DFT results

quicklime (CaO) (F-43m) by AFQMC -> unit cell volume (Z = 4) 143.5 Å³
PtTeCl2 (P-1) by rev-vdW-DF2 -> volume of the unit cell (8 atoms) 192.2 Å³
RhBa6F (C2/m) by r2SCAN+rVV10 -> unit cell volume (Z = 2) 724.8 Å³, volume per atom 45.30 Å³
Bi4Pt3La2Ca (I-42d) by r2SCAN -> unit cell volume (40 atoms) 1059 Å³, volume per atom 26.48 Å³
AlGaIn2N4 (P-42m) by MS-B86bl -> unit cell volume 106.6 Å³, number of formula units Z 1
ZrZnCoAl (F-43m) by PBEsol -> cell volume V (Z = 4) 232.0 Å³
IrFe (P4/mmm) by r2SCAN -> unit-cell volume 26.66 Å³, number of atoms in the cell 2, volume per atom 13.33 Å³
In15ZnO24 (R-3) by r2SCAN -> volume of the conventional unit cell (hexagonal axes) 1555 Å³, number of atoms in the cell 120
Al2Ag2La (P4/nmm) by PET-MAD-S 1.6 (machine-learned potential) -> cell volume V (10 atoms) 210.9 Å³
ordered GaP0.5As0.25Sb0.25 (Cm) by vdW-DF -> conventional cell volume 407.1 Å³, number of atoms in the cell 16
CsRbOsCl4Br2 (I-4m2) by PET-OMat-S (machine-learned potential) -> unit cell volume 589.7 Å³, number of atoms in the cell 18, volume per atom 32.76 Å³
La2GeS (R-3m) by r2SCAN+rVV10 -> volume of the conventional unit cell (hexagonal axes) 338.5 Å³, number of atoms in the cell 12
Rh2Pd3PtFe2 (Pmmm) by PBEsol -> unit cell volume 110.0 Å³, number of atoms in the cell 8
delafossite CoPdO2 by PBE -> unit-cell volume (hexagonal axes) 126.4 Å³, number of formula units Z 3
Ta4Si3P (R-3m) by optPBE-vdW -> conventional cell volume (hexagonal axes, Z = 3) 411.0 Å³
Sn4AuCo (P4/mmm) by LAK -> cell volume V (6 atoms) 141.2 Å³